crystal & symmetry & method & electronic DOS in a window of about ±0.2 eV centered on the Fermi energy [states/eV per atom] \\
\hline
Sc$_3$YC$_2$S$_2$ & P3m1, No. 156 & DFT (LDA) & 0.078 \\